Calculated properties

1. AgAuB2O4 in C2, #5: HSE06+D3 unit cell volume (Z = 2) 205.7 Å³
2. Hf4SiN2H in Cmcm, #63: r²SCAN unit cell volume 417.0 Å³, number of formula units Z 4